Within DFT (PBEsol), SnSiO4 (C2) is found to have a cell volume of 435.5 Å³ and a number of atoms in the cell of 24.
Within DFT (PBEsol), the Ce-Ni-Al compound CeNiAl (P-62m) is found to have a unit cell volume (9 atoms) of 160.1 Å³ and a volume per atom of 17.79 Å³.